Simulation summary

Task: estimate the r2SCAN+U result for Ni2GaSbO6 (space group R3).
Answer: unit cell volume (hexagonal axes) 309.0 Å³ and number of atoms in the cell 30

Q: What does r2SCAN give for PtCu2Al (space group F-43m, cubic)?
A: The unit cell volume (Z = 4) is 209.3 Å³.

Q: What does SevenNet-0 (machine-learned potential) give for HfRh3 (space group R-3m, rhombohedral)?
A: The unit cell volume (hexagonal axes, Z = 3) is 185.6 Å³.

Q: What does LDA give for RbNaO (space group P4/nmm, tetragonal)?
A: The unit cell volume (6 atoms) is 123.4 Å³.

Task: estimate the PBEsol result for ordered Sn0.75Si0.75Ge0.5C (space group Pmm2, orthorhombic).
Answer: unit cell volume (12 atoms) 193.7 Å³ and volume per atom 16.14 Å³

Q: What does PBEsol give for Au2Al2SeS3 (space group P1, triclinic)?
A: The unit cell volume is 154.5 Å³ and the number of formula units Z is 1.

Task: estimate the HSE12 result for Cd2Ga2O5 (space group R3m, rhombohedral).
Answer: unit cell volume (hexagonal axes) 335.4 Å³, number of atoms in the cell 27 and volume per atom 12.42 Å³

Q: What does r2SCAN+rVV10 give for CsHg5Cl11 (space group C2/m, monoclinic)?
A: The unit cell volume is 941.8 Å³ and the number of formula units Z is 2.